{"formula": "B-tantalum pentoxide", "sg": "C2/c, No. 15", "case": "phosphorus-on-tantalum substitution, Δμ at the growth limit of lowest defect ΔHf", "xc": "r2SCAN with HSE06 band edges", "formation energy with Fermi level at valence band top (charge +2) [eV]": 0.56, "formation energy with Fermi level at valence band top (charge -1) [eV]": 7.07, "formation energy with Fermi level at valence band top (charge -2) [eV]": 10.76}
{"formula": "trigonal ordered MoS0.25Se1.75", "sg": "P3m1, No. 156", "xc": "r2SCAN+rVV10", "volume [Å³ per atom]": 20}
{"formula": "trigonal Mg2Hg2Se3Te", "sg": "P3m1, No. 156", "case": "under biaxial strain of +2% in the (0001) plane, other dimensions fixed", "xc": "SevenNet-l3i5+D3(BJ) (machine-learned potential)", "lowest optical phonon at the zone centre (negative if imaginary) [cm⁻¹]": 20.23}
{"formula": "triclinic Yb2Cu(SO4)2(TeO3)2", "sg": "P-1, No. 2", "xc": "r2SCAN", "net moment [μB per atom]": 0.1}